Calculations on cubic Mg-Cu-Ga compound Mg₂Cu₆Ga₅ (space group Pm-3, No. 200) with r²SCAN yield an E_hull of 0.0 meV atom⁻¹, a cohesive energy of 3.34 eV/atom, a N(E_F) of 0.24 per eV per atom, a bare Sommerfeld coefficient of 7.5 mJ/(mol K²) and a mass density of 7.03 g/cm3.
Calculations on rhombohedral yttrium arsenide Y₄As₃ (space group R-3m, No. 166) with r2SCAN+rVV10 yield an E_hull of 51 meV atom⁻¹, a cohesive energy of 5.31 eV/atom, a N(E_F) of 0.44 per eV per atom, a bare Sommerfeld coefficient of 7.21 mJ/(mol K²) and a mass density of 5.16 g/cm3.
With r2SCAN+U+rVV10, we obtain for monoclinic MnAg₃Br₆Cl₂ (space group C2/m, No. 12) an E_hull of 79 meV atom⁻¹, a N(E_F) of 0.59 per eV per atom, a bare Sommerfeld coefficient of 16.8 mJ/(mol K²) and a mass density of 5.02 g/cm3.
Calculations on orthorhombic Ti-In-Bi compound Ti₁₂In₃Bi (space group Pmmm, No. 47) with r²SCAN yield an E_hull of 8 meV atom⁻¹, a cohesive energy of 4.29 eV/atom, a N(E_F) of 0.79 per eV per atom, a bare Sommerfeld coefficient of 29.8 mJ/(mol K²), a mass density of 6.30 g/cm3 and a formation enthalpy with spin-orbit coupling of -0.181 eV/atom.
With r²SCAN, we obtain for rhombohedral La-Ni-Pt-Al compound LaNiPtAl (space group R3m, No. 160) an E_hull of 110 meV atom⁻¹, a cohesive energy of 5.33 eV/atom, a N(E_F) of 0.60 per eV per atom, a bare Sommerfeld coefficient of 5.64 mJ/(mol K²), a mass density of 8.78 g/cm3 and a formation enthalpy with spin-orbit coupling of -0.857 eV/atom.
With r²SCAN, we obtain for tetragonal mercuric oxide (HgO) (space group I4/mmm, No. 139) an E_hull of 163 meV atom⁻¹, a cohesive energy of 1.89 eV/atom, a N(E_F) of 0.22 per eV per atom, a bare Sommerfeld coefficient of 1.04 mJ/(mol K²), a mass density of 12.54 g/cm3 and a formation enthalpy with spin-orbit coupling of -0.223 eV/atom. Experiment gives HgO (montroydite, Pnma) a density of 11.1 g/cm³. Experiment gives HgO (red, Pnma) a formation enthalpy of -90.79 kJ/mol (single crystal, 298.15 K). Experiment gives HgO (rhombic, Pnma) a cohesive energy of 2.0619 eV per atom (0 K).
Calculations on tetragonal Sr-La-Mg-Ir compound SrLa₂MgIr (space group P4/mmm, No. 123) with r²SCAN yield an E_hull of 90 meV atom⁻¹, a cohesive energy of 4.05 eV/atom, a N(E_F) of 0.52 per eV per atom, a bare Sommerfeld coefficient of 6.15 mJ/(mol K²), a mass density of 5.66 g/cm3 and a formation enthalpy with spin-orbit coupling of -0.338 eV/atom.
Calculations on cubic La-Pt-Zn compound La₆Pt₁₃Zn₄ (space group Im-3m, No. 229) with r²SCAN yield an E_hull of 0.0 meV atom⁻¹, a cohesive energy of 5.57 eV/atom, a N(E_F) of 0.43 per eV per atom, a bare Sommerfeld coefficient of 23.5 mJ/(mol K²), a mass density of 13.13 g/cm3 and a formation enthalpy with spin-orbit coupling of -1.037 eV/atom.